Calculated properties

| Compound | Symmetry | Theory | Result |
|---|---|---|---|
| V5Sb | Cmmm | r²SCAN | maximum ρλ over the transport axes 17.3 ×10⁻¹⁶ Ω m²; transport spin polarization 31 % |
| Ag1 Ga3 In4 Sr2 | #115 | r²SCAN | maximum ρλ over the transport axes 55.3 ×10⁻¹⁶ Ω m² |
| Fe1 Ni3 Zr2 | #166 | r²SCAN | maximum ρλ over the transport axes 14.1 ×10⁻¹⁶ Ω m²; transport spin polarization 37 % |
| Ag3 Au5 | #25 | r²SCAN | maximum ρλ over the transport axes 11.5 ×10⁻¹⁶ Ω m² |
| Ag1 Ga1 In4 | #140 | r²SCAN | maximum ρλ over the transport axes 13.8 ×10⁻¹⁶ Ω m² |
| Fe1 Mn3 | #47 | r²SCAN | maximum ρλ over the transport axes 22.5 ×10⁻¹⁶ Ω m²; transport spin polarization -15 % |
| Ti6VZn5 | Cmmm | r²SCAN | maximum ρλ over the transport axes 57.6 ×10⁻¹⁶ Ω m² |
| Cs2 F12 Rh1 Zn3 | #166 | r²SCAN | maximum ρλ over the transport axes 350 ×10⁻¹⁶ Ω m²; transport spin polarization -21 % |
| Ag1 In1 Sc1 | #189 | r²SCAN | maximum ρλ over the transport axes 71.2 ×10⁻¹⁶ Ω m² |
| YMg2Au4Ga | R-3m | r²SCAN | maximum ρλ over the transport axes 13.8 ×10⁻¹⁶ Ω m² |
| As1 Ba2 In2 Sn2 | #12 | r²SCAN | maximum ρλ over the transport axes 336 ×10⁻¹⁶ Ω m² |
| Bi2 Pt2 Sr1 | #129 | r2SCAN+rVV10 | maximum ρλ over the transport axes 50.9 ×10⁻¹⁶ Ω m² |
| P4 Ru6 Zn1 | #187 | r²SCAN | maximum ρλ over the transport axes 29.0 ×10⁻¹⁶ Ω m² |
| Ag6 Al1 Zn3 | #11 | r²SCAN | maximum ρλ over the transport axes 15.5 ×10⁻¹⁶ Ω m² |
| F3 O1 Pd2 | #6 | r²SCAN | maximum ρλ over the transport axes 216 ×10⁻¹⁶ Ω m² |
| Cr1 Cu2 Ni9 | #123 | r²SCAN | maximum ρλ over the transport axes 15.1 ×10⁻¹⁶ Ω m²; transport spin polarization -5 % |